First-principles data

## Fe2Co13 intermetallic (P-1)
r²SCAN results
unit cell volume (Z = 1): 164.2 Å³